DFT results

Within r2SCAN+U, Li2VO3 (C2/m) is found to have an enthalpy of formation of -2.47 eV/atom.